Calculated properties

r2SCAN+SOC run on MgCdS2 (space group R3m), electrons finished: Seebeck coefficient at 900 K (doping 1e+18 per cm³) = -447 μV/K, Seebeck coefficient at 900 K (doping 1e+19 per cm³) = -254 μV/K, Seebeck coefficient at 900 K (doping 1e+20 per cm³) = -97 μV/K
r2SCAN+SOC run on cubic MgTiIrGa (space group F-43m, no. 216), hole carriers (remark: The undoped crystal's own electrons and holes change the coefficient by 10 μV/K or more up to 10¹⁸ per cm³ at 900 K, and the second set's often at heavier doping and lower temperature too. Those values hang on the gap, and on giving electrons and holes the same relaxation time. HSE06 gives these bands a gap of 1.49 eV) finished: Seebeck coefficient at 900 K (doping 1e+18 per cm³) = 534 μV/K, Seebeck coefficient at 900 K (doping 1e+19 per cm³) = 606 μV/K, Seebeck coefficient at 900 K (doping 1e+20 per cm³) = 417 μV/K, Seebeck coefficient at 900 K (doping 1e+21 per cm³) = 235 μV/K
HSE06+SOC run on orthorhombic ordered GeTe0.8S0.2 (space group Imm2, no. 44), hole carriers finished: Seebeck coefficient at 900 K (doping 1e+18 per cm³) = 174 μV/K, Seebeck coefficient at 900 K (doping 1e+19 per cm³) = 329 μV/K, Seebeck coefficient at 900 K (doping 1e+20 per cm³) = 219 μV/K, Seebeck coefficient at 900 K (doping 1e+21 per cm³) = 99 μV/K
HSE06+SOC run on BaMoO4 (space group P21/m), electrons (remark: The electrons are so heavy that they may hop rather than move in bands, which the calculation assumes) finished: Seebeck coefficient at 900 K (doping 1e+18 per cm³) = -878 μV/K, Seebeck coefficient at 900 K (doping 1e+19 per cm³) = -679 μV/K, Seebeck coefficient at 900 K (doping 1e+20 per cm³) = -481 μV/K, Seebeck coefficient at 900 K (doping 1e+21 per cm³) = -282 μV/K
HSE06+SOC run on monoclinic Sr5SnSe6 (space group C2/m, no. 12), hole carriers finished: Seebeck coefficient at 900 K (doping 1e+18 per cm³) = 747 μV/K, Seebeck coefficient at 900 K (doping 1e+19 per cm³) = 549 μV/K, Seebeck coefficient at 900 K (doping 1e+20 per cm³) = 350 μV/K, Seebeck coefficient at 900 K (doping 1e+21 per cm³) = 143 μV/K
r2SCAN+SOC run on orthorhombic strontium zirconium selenide (space group Pnma, no. 62), hole carriers (remark: The undoped crystal's own electrons and holes change the coefficient by 10 μV/K or more up to 10¹⁸ per cm³ at 600 K and up to 10¹⁹ at 900 K, and the second set's often at heavier doping and lower temperature too. Those values hang on the gap, and on giving electrons and holes the same relaxation time. r2SCAN usually makes a gap too narrow. HSE06 gives these bands a gap of 0.69 eV) finished: Seebeck coefficient at 900 K (doping 1e+18 per cm³) = 33 μV/K, Seebeck coefficient at 900 K (doping 1e+19 per cm³) = 195 μV/K, Seebeck coefficient at 900 K (doping 1e+20 per cm³) = 189 μV/K, Seebeck coefficient at 900 K (doping 1e+21 per cm³) = 70 μV/K